{"compound": "BaSrAlO₂(BO₃)", "space_group": "P4bm, tetragonal", "method": "DFT (r2SCAN)", "unit cell volume [Å³]": 225.0, "number of atoms in the cell": 18}
{"compound": "Y2InAlN4", "space_group": "P3m1", "method": "PW91", "unit cell volume [Å³]": 126.1, "number of atoms in the cell": 8, "volume per atom [Å³]": 15.76}
{"compound": "NaSrHfNbO₆", "space_group": "F4̄3m, cubic", "method": "DFT-PBEsol", "unit cell volume [Å³]": 521.1, "number of atoms in the cell": 40}
{"compound": "MgZr₂Au₃", "space_group": "P4/mmm, tetragonal", "method": "DFT-PBEsol", "unit cell volume (6 atoms) [Å³]": 110.4}